First-principles data

crystal, space group, functional, result
MgCdZr2Zn2, No. 74, r²SCAN, cell volume V 463.9 Å³; number of formula units Z 4; volume per atom 19.33 Å³
CaRu2O6, No. 162, r²SCAN, cell volume V 113.9 Å³; number of formula units Z 1
ordered MgSi0.5Ge0.5P0.5Sb1.5, No. 1, HSEsol, cell volume V 219.3 Å³; number of atoms in the cell 8
NiAs-type titanium arsenide, -, LAK, cell volume V 72.32 Å³; number of atoms in the cell 4
ordered Cd0.5Zn0.5CuO2, No. 25, MACE-MPA-0 (machine-learned potential), cell volume V 86.95 Å³; number of atoms in the cell 8
Ni5Pt3Pd6Al2, No. 5, r²SCAN, cell volume V (32 atoms) 432.7 Å³
TaSbS5, No. 107, MACE-MPA-0 (machine-learned potential), cell volume V (14 atoms) 496.5 Å³; volume per atom 35.47 Å³
Mg3AsP, No. 67, GGA-PBEsol, cell volume V (Z = 4) 447.3 Å³; volume per atom 22.36 Å³
C28H15N5, No. 2, rVV10, cell volume V 979.9 Å³; number of atoms in the cell 96; volume per atom 10.21 Å³
lead tetrafluoride, No. 217, PET-OMAD-S+D3(BJ) (machine-learned potential), cell volume V 138.4 Å³; number of formula units Z 2
ordered Cd0.2Hg0.4Zn0.4Te, No. 160, PET-MAD-S 1.6 (machine-learned potential), "cell volume V (hexagonal axes, 30 atoms) 976.8 Å³"
Ca2CeO4, Pbam, r²SCAN, cell volume V (14 atoms) 202.6 Å³